Calculated properties

ZrPa$_{3}$Cs$_{3}$Te$_{8}$ [No. 166] was studied in r2SCAN+rVV10, where its calculated band gap with spin-orbit coupling equals 0.00 eV.
Within r2SCAN+rVV10, Ca$_{5}$Sb$_{3}$O [No. 140] is found to have a states at the Fermi level per eV per atom of its element (Ca 3d) of 0.18, a states at the Fermi level per eV per atom of its element (Sb 5s) of 0.020, a states at the Fermi level per eV per atom of its element (Sb 5p) of 0.59 and a states at the Fermi level per eV per atom of its element (O 2p) of 0.020.
Ga$_{2}$ZnMn [No. 123] was studied in DFT-r2SCAN, where its absorption of a small sphere in water (400 to 700 nm) equals 9.9 μm²/μm³ and its absorption of a small sphere in water (700 to 1350 nm) equals 3.6 μm²/μm³.
chalcopyrite GaInP$_{2}$ [No. 122] was studied in DFT-r2SCAN, where its electron Frohlich coupling equals 0.127, its electron polaron binding equals 5.6 meV, its electron polaron mass equals 0.11 m_e, its hole Frohlich coupling equals 0.278, its hole polaron binding equals 12 meV and its hole polaron mass equals 0.46 m_e.
Within DFT-r2SCAN, RhCa$_{3}$As$_{2}$ [No. 62] is found to have a field gradient Vzz (Rh) of 11.0 ×10²¹ V/m² and a field gradient's asymmetry (Rh) of 0.50.
Within DFT-r2SCAN, In$_{2}$ZnRh$_{4}$Y(101) [No. 123] (top layer half a plane of YZn, then Rh) is found to have a surface energy of 1.8 J/m2.
Cs3CdGe2Br9 [P-3m1] was studied in DFT-HSE06, where its calculated band gap equals 1.9 eV.
Within r2SCAN shifted to the HSE06 gap, PuCuAcO$_{6}$ [No. 5] is found to have a calculated onset above band gap of 0.00 eV, an onset of direct absorption at 10 per μm of 2.95 eV, a direct absorption at 589 nm of 0.00 per μm and an efficiency of an ideal solar cell 0.5 μm thick by direct absorption of 11.5 %.
A complex of substitutional nitrogen on the phosphorus site and hydrogen at an interstitial site in ZB InP was studied in DFT-HSE06 (remark: shallow levels aren't counted), where its highest stable charge equals 1 e and its lowest stable charge equals 0 e.
Within r2SCAN+rVV10, 1L-WTe$_{2}$/1L-BiITe (remark: unreliable, as it has next to no gap) is found to have a binding energy of 14.2 meV/Å², a spacing of 3.77 Å and an interface dipole of -0.0531 eV.
Within r2SCAN+rVV10, PdMgCsCl$_{6}$ [No. 5] is found to have a field gradient Vzz (Cs) of -8.56 ×10²¹ V/m², a field gradient's asymmetry (Cs) of 0.16, a quadrupole coupling size (Cs) of 0.710 MHz, a highest NQR line (Cs) of 0.152 MHz, a field gradient Vzz (Mg) of 0.51 ×10²¹ V/m² and a field gradient's asymmetry (Mg) of 0.78.
NbTaGe [No. 69] was studied in DFT-r2SCAN, where its lowest optical phonon at the zone centre (negative if imaginary) equals 75.67 cm⁻¹.
RhFeCa$_{2}$O$_{6}$ [No. 14] was studied in r2SCAN+U, where its energy of formation equals -2.1 eV/atom.
Pt$_{3}$Mn [No. 194] was studied in DFT-r2SCAN, where its bulk modulus equals 219 GPa.
CuAl$_{2}$(101) on a PrBr$_{3}$(10$\bar{1}$0) substrate was studied in r2SCAN+rVV10 (remark: this method failed a lab check: work of separation), where its work of separation equals 0.204 J/m².
Within DFT-r2SCAN, PtTiSi [No. 11] is found to have a colour CIELAB (L*) of 78, a colour CIELAB (a*) of 0.00, a colour CIELAB (b*) of 5 and a colour CIELAB (C*) of 5.
Cr$_{2}$Ag$_{2}$AsS$_{6}$ [No. 12] was studied in DFT-r2SCAN, where its nearest neighbours (Cr–S) equals 2.37 Å, its nearest neighbours (Ag–S) equals 2.38 Å and its nearest neighbours (As–S) equals 2.45 Å.
SrSn4Se5 [Immm] was studied in r2SCAN+rVV10, where its volume equals 28 Å³/atom.
Fe3Ni [P4/mmm] was studied in DFT-r2SCAN, where its spin polarisation near the Fermi level equals -55.96 %, its shear modulus (Hill average) equals 82.19 GPa, its Young's modulus (Hill average) equals 215.6 GPa, its largest spin moment on one atom equals 2.960 μB, its energy relative to the R-3m structure equals 6.30 meV/atom and its Poisson's ratio (Hill average) equals 0.312.
Within DFT-HSE06, Ca2LaMn3O9 [Pnma] is found to have a calculated band gap of 0.0 eV.
Within DFT-r2SCAN, Al$_{2}$MgY [No. 123] is found to have a field gradient Vzz (Y) of -1.33 ×10²¹ V/m², a field gradient's asymmetry (Y) of 0.00, a field gradient Vzz (Mg) of 0.47 ×10²¹ V/m², a field gradient's asymmetry (Mg) of 0.00, a quadrupole coupling size (Mg) of 2.27 MHz and a highest NQR line (Mg) of 0.682 MHz.
Within PET-OMat-S (machine-learned potential), MgMoCu2 [P4/mmm] (remark: without LO-TO splitting) is found to have a top optical phonon of 256 cm-1.
Sr2AuIn [P21/m] was studied in DFT-r2SCAN, where its calculated band gap with spin-orbit coupling equals 0.00 eV.
BaAuGa3 [Cmcm] was studied in DFT-r2SCAN, where its wavelength (dip in reflectance) equals 490 nm and its reflectance (dip in reflectance) equals 50 %.